DFT results

crystal & space group & case & theory & result \\
\hline
LiCdPO$_{4}$ & I$\bar{4}$, tetragonal & - & DFT (PBEsol) & lowest zone-center optical phonon frequency (negative if imaginary) 128.8 1/cm; mean clamped-ion dielectric constant 2.832; static refractive index n(0) averaged over directions 1.683; birefringence (n$_{e}$ − n$_{o}$) 0.014 \\
BaZnO$_{2}$ & Cmcm, orthorhombic & electrons in the conduction band & r2SCAN with spin–orbit coupling & Seebeck coefficient (1e+18 cm⁻³ doping, 900 K) -509 μV K⁻¹; Seebeck coefficient (1e+19 cm⁻³ doping, 900 K) -314 μV K⁻¹; Seebeck coefficient (1e+20 cm⁻³ doping, 900 K) -140 μV K⁻¹ \\
Sr$_{5}$Sn$_{2}$(001) surface & C2/c, monoclinic & 8.4 Å slab & PET-OMat-S (machine-learned potential) & surface energy σ 0.48 J/m^2 \\
Au3GeSb2 & I4/mmm & - & DFT (r2SCAN) & absorption cross section per particle volume (C$_{abs}$/V) for a small sphere immersed in water, 400 to 700 nm 7.6 μm²/μm³; absorption cross section per particle volume (C$_{abs}$/V) for a small sphere immersed in water, 700 to 1350 nm 1.7 μm²/μm³ \\